First-principles data

We ran DFT-LDA on tetragonal MoTaCN [P4/mmm] and found that its density of states within about 0.2 eV of the Fermi level is 0.595 states/eV per atom and its mean Fermi velocity is 5.686 10⁵ m/s. We ran DFT-LDA on Heusler HfPd2Al [Fm-3m] and found that its density of states within about 0.2 eV of the Fermi level is 0.582 states/eV per atom and its mean Fermi velocity is 4.646 10⁵ m/s.